Computed values

| Compound | Space group | Theory | Result |
|---|---|---|---|
| Dy(OH)2Br | P21/m | r2SCAN+rVV10 | dNN(O–H) 0.97 angstrom; dNN(Dy–O) 2.31 angstrom; dNN(H–Br) 2.58 angstrom |
| HoBe3As3 | R-3 | r2SCAN meta-GGA | dNN(Be–As) 2.29 angstrom; dNN(Ho–As) 2.84 angstrom |
| IrSbSe | Pca2_1, orthorhombic | r2SCAN meta-GGA | dNN(Ir–Se) 2.55 angstrom; dNN(Ir–Sb) 2.60 angstrom |
| K3Tm2SbTe6 | C2/m | r2SCAN+rVV10 | dNN(Tm–Te) 3.06 angstrom; dNN(Sb–Te) 3.08 angstrom; dNN(K–Te) 3.47 angstrom |
| ZrPtZn2 | Cmcm, orthorhombic | r2SCAN meta-GGA | first-neighbor distance r(Zn–Zn) 2.46 angstrom; dNN(Pt–Zn) 2.55 angstrom; dNN(Zr–Pt) 2.76 angstrom |
| CsYb3Se4 | P6_3/mmc, hexagonal | r2SCAN+rVV10 | dNN(Yb–Se) 2.81 angstrom; dNN(Cs–Se) 3.56 angstrom |
| ScRh2Si2 | I4/mmm, tetragonal | r2SCAN meta-GGA | first-neighbor distance r(Si–Si) 2.34 angstrom; dNN(Rh–Si) 2.36 angstrom; dNN(Sc–Si) 3.04 angstrom |
| ordered Mg1.5Zn1.5Pd | Cmcm, orthorhombic | r2SCAN meta-GGA | dNN(Pd–Zn) 2.56 angstrom; dNN(Mg–Zn) 2.74 angstrom; dNN(Mg–Pd) 2.77 angstrom |
| PdAu14In | Amm2, orthorhombic | r2SCAN meta-GGA | first-neighbor distance r(Au–Au) 2.87 angstrom; dNN(Pd–In) 2.88 angstrom |
| Cs2S2O8 | P21/c | r2SCAN meta-GGA | dNN(S–O) 1.44 angstrom; first-neighbor distance r(O–O) 1.49 angstrom; dNN(Cs–O) 3.09 angstrom |
| Bi2Se3 | P21/m | r2SCAN+rVV10 | dNN(Bi–Se) 2.85 angstrom |
| La3Rh2Ge7 | Cmmm, orthorhombic | r2SCAN meta-GGA | dNN(Rh–Ge) 2.45 angstrom; dNN(La–Ge) 3.10 angstrom |
| RbPdP | C2/m | r2SCAN+rVV10 | dNN(Pd–P) 2.30 angstrom; dNN(Rb–Pd) 3.44 angstrom |
| Sc3AuC | Imma, orthorhombic | r2SCAN meta-GGA | dNN(Sc–C) 2.26 angstrom; dNN(Sc–Au) 2.75 angstrom |
| CaSb3 | P-1, triclinic | r2SCAN+rVV10 | first-neighbor distance r(Sb–Sb) 2.83 angstrom; dNN(Ca–Sb) 3.26 angstrom |
| V5Mn4Ga | P4/mmm | r2SCAN meta-GGA | dNN(V–Mn) 2.56 angstrom; dNN(V–Ga) 2.67 angstrom |